Compound & Symmetry & Method & Result \\
\hline
YInS2 & R-3m & PET-MAD-S 1.6 (machine-learned potential) & unit-cell volume (hexagonal axes) 309.8 Å³; number of atoms in the cell 12 \\
Mn2MoN4 & Fd-3m & r2SCAN & unit cell volume 590.8 Å³; number of atoms in the cell 56 \\
Sr2MgPt4In3 & P-4m2 & r2SCAN & volume of the conventional unit cell (10 atoms) 231.0 Å³; volume per atom 23.10 Å³ \\
CsKAc2Cl8 & Imma & HSE06 & unit-cell volume 1597 Å³; number of formula units Z 4 \\
NaInO2 & I-42d & LDA & cell volume (16 atoms) 234.4 Å³; volume per atom 14.65 Å³ \\
PuPt & Cmcm & r2SCAN & volume of the conventional unit cell 185.4 Å³; number of formula units Z 4 \\
Co3AlFe2 & P-3m1 & EAM (force field) & unit cell volume (6 atoms) 71.16 Å³ \\
Au & Fm-3m & PBE & unit-cell volume (4 atoms) 71.71 Å³; volume per atom 17.93 Å³ \\